δ-NbN(100) deposited on cubic sodium sulfide (110) was studied in r²SCAN+rVV10 with HSE06 band edges (remark: this method failed a lab check: a barrier's change between two metals on one substrate), where its Φ$_{Bn}$ equals 0.47 eV and its Φ$_{Bp}$ equals 3.12 eV.

Within r²SCAN+rVV10 with HSE06 band edges, cubic LaRu$_2$(110) deposited on cubic silicon(110), lattice match 2 (remark: this method failed a lab check: a barrier's change between two metals on one substrate) is found to have a Φ$_{Bn}$ of 0.745 eV and a Φ$_{Bp}$ of 0.371 eV.

Within r²SCAN+rVV10 with HSE06 band edges, Heusler Co$_2$MnSn(110) deposited on cubic lanthanum hafnate (110) (remark: this method failed a lab check: a barrier's change between two metals on one substrate) is found to have a Φ$_{Bn}$ of 2.35 eV and a Φ$_{Bp}$ of 3.56 eV.

Within r²SCAN with HSE06 band edges, the interface between HfNi$_2$Ga and β-Ga$_2$O$_3$(100) (remark: this method failed its lab check) is found to have a Φ$_{Bn}$ of -0.06 eV and a Φ$_{Bp}$ of 4.25 eV.

P63/mmc Hf(10-11) on Pca21 HfO2(110) was studied in r²SCAN+rVV10 with HSE06 band edges (remark: this method failed a lab check: a barrier's change between two metals on one substrate), where its Φ$_{Bn}$ equals 1.48 eV and its Φ$_{Bp}$ equals 4.56 eV. Measurements on Hf on HfO2 find a Schottky barrier for electrons of 2.15 eV (passive or anodic film on its parent metal, in electrolyte, internal photoemission).

Fm-3m Au(110) on Pm-3m TlBr(110) was studied in r²SCAN+rVV10 with HSE06 band edges (remark: this method failed a lab check: a barrier's change between two metals on one substrate), where its Φ$_{Bn}$ equals 0.626 eV and its Φ$_{Bp}$ equals 1.22 eV.

delafossite PtCoO$_2$(0001) deposited on rhombohedral alumina(0001) was studied in r²SCAN+rVV10 with HSE06 band edges (remark: this method failed a lab check: a barrier's change between two metals on one substrate), where its Φ$_{Bn}$ equals 3.27 eV and its Φ$_{Bp}$ equals 4.92 eV.

Within r²SCAN+rVV10 with HSE06 band edges, hexagonal beryllium(0001) deposited on trigonal GST(0001) (remark: this method failed a lab check: a barrier's change between two metals on one substrate) is found to have a Φ$_{Bn}$ of 0.22 eV and a Φ$_{Bp}$ of 0.11 eV.

bcc tungsten(110) deposited on pyrochlore lanthanum zirconate (110) was studied in r²SCAN+rVV10 with HSE06 band edges (remark: this method failed a lab check: a barrier's change between two metals on one substrate), where its Φ$_{Bn}$ equals 1.92 eV and its Φ$_{Bp}$ equals 3.63 eV.

pyrite-type palladium diarsenide (110) deposited on cubic carbon(110) was studied in r²SCAN+rVV10 with HSE06 band edges (remark: this method failed a lab check: a barrier's change between two metals on one substrate), where its Φ$_{Bn}$ equals 3.97 eV and its Φ$_{Bp}$ equals 1.33 eV.

Within r²SCAN+rVV10 with HSE06 band edges, bcc potassium(111) deposited on enargite-type copper selenophosphate (010) (remark: this method failed a lab check: a barrier's change between two metals on one substrate) is found to have a Φ$_{Bn}$ of 0.154 eV and a Φ$_{Bp}$ of 0.918 eV.

Tl(0001) on SrO(001) (rock salt structure) was studied in r²SCAN+rVV10 with HSE06 band edges, where its Φ$_{Bn}$ equals 2.32 eV.

fcc platinum(110) deposited on α-SrTa$_2$O$_6$(100) was studied in r²SCAN+rVV10 with HSE06 band edges (remark: this method failed a lab check: a barrier's change between two metals on one substrate), where its Φ$_{Bn}$ equals 1.55 eV and its Φ$_{Bp}$ equals 3.26 eV.

the interface between rhodium and c-BN(001) was studied in r²SCAN with HSE06 band edges (remark: this method failed its lab check), where its Φ$_{Bn}$ equals 3.67 eV and its Φ$_{Bp}$ equals 2.11 eV.

Within r²SCAN+rVV10 with HSE06 band edges, tungsten(110) bonded to hafnium silicate (100) is found to have a Φ$_{Bn}$ of 2.53 eV.

Within r²SCAN+rVV10 with HSE06 band edges, rutile ruthenium dioxide (110) deposited on cubic sodium chloride (100) (remark: this method failed a lab check: a barrier's change between two metals on one substrate) is found to have a Φ$_{Bn}$ of 3.63 eV and a Φ$_{Bp}$ of 3.06 eV.